With DFT-PBEsol, we obtain for Ba6Au3As2P (space group Immm) a V/N of 30 Å³ per atom.
With DFT-PBEsol, we obtain for Br3 Fr1 Mn1 (space group P63/mmc, No. 194) (remark: not the ground state) a V/N of 32 Å³ per atom.
With DFT (r2SCAN), we obtain for ThAg5 (space group F-43m) a V/N of 20 Å³ per atom.
With HSE06+D3(BJ), we obtain for CH3SiNO (space group Pnma, No. 62) (6 GPa) a V/N of 9 Å³ per atom.